Computed values

PBEsol run on NaCl-type AgCl finished: orientation-averaged linear thermal expansion coefficient αL(300 K) = 27.17 ppm/°C, heat-capacity-weighted average of the mode Grüneisen parameters at 300 K = 2.320, constant-pressure heat capacity at 300 K = 51.46 J/(mol K), S_298.15 = 95.14 J/(mol K); vs measured: linear thermal expansion coefficient = 30 10⁻⁶/K (cubic), Grüneisen parameter = 2.081 (rock salt, 293 K), heat capacity = 50.79 J/(mol K) (298 K), standard entropy = 96.2 J/(mol K) (chlorargyrite, 298.15 K)
PBEsol run on Mg4Cu4SnSb3 (P-43m) finished: orientation-averaged linear thermal expansion coefficient αL(300 K) = 16.04 ppm/°C, heat-capacity-weighted average of the mode Grüneisen parameters at 300 K = 1.747, constant-pressure heat capacity at 300 K = 292.3 J/(mol K), S_298.15 = 407.8 J/(mol K)